melilite-type Ba₂ZnGe₂O₇
functional: DFT-r2SCAN
electrons per atom (filled shells, Ge 4p): 1.0
band centre from the valence band top (filled shells, Ge 4p): -3.57 eV
electrons per atom (filled shells, O 2p): 5.2
band centre from the valence band top (filled shells, O 2p): -1.92 eV

BaZnVF₇ (space group P2₁/c)
functional: r2SCAN+U
electrons per atom (filled shells, F 2p): 5.7
band centre from the valence band top (filled shells, F 2p): -4.65 eV

Sc₇In (space group Fm-3m)
functional: DFT-r2SCAN
electrons per atom (filled shells, Sc 3d): 1.8
band centre from the Fermi level (filled shells, Sc 3d): -0.89 eV
electrons per atom (filled shells, In 5s): 1.3
band centre from the Fermi level (filled shells, In 5s): -5.91 eV
electrons per atom (filled shells, In 5p): 3.0
band centre from the Fermi level (filled shells, In 5p): -2.09 eV

Mg8In2Sn (space group C2/m)
functional: DFT-r2SCAN
electrons per atom (filled shells, Sn 5p): 4.1
band centre from the Fermi level (filled shells, Sn 5p): -2.89 eV